r2SCAN meta-GGA predicts that RbAcPd2H6 (C2/c) has an average atomic basin volume of rubidium from Bader analysis of 30.2 Å^3, an average atomic basin volume of actinium from Bader analysis of 25.9 Å^3, an average atomic basin volume of palladium from Bader analysis of 25.2 Å^3 and an average atomic basin volume of hydrogen from Bader analysis of 10.6 Å^3.

r2SCAN meta-GGA gives tetragonal Fe₃Pt₁₂Cu (P4/mmm) an average atomic basin volume of iron from Bader analysis of 9.5 Å^3, an average atomic basin volume of platinum from Bader analysis of 16.3 Å^3 and an average atomic basin volume of copper from Bader analysis of 10.1 Å^3.